Simulation summary

MACE-MPA-0 (machine-learned potential) run on Ca5Cd2 (C2/c, monoclinic) (remark: doubtful: it relaxed to a cell whose proportions differ from the given one's by over 8%) finished: volume of the conventional unit cell (Z = 4) = 987.1 Å³
r2SCAN run on BaBeO6Si2 (P21, monoclinic) finished: unit-cell volume = 243.4 Å³, number of atoms in the cell = 20, volume per atom = 12.17 Å³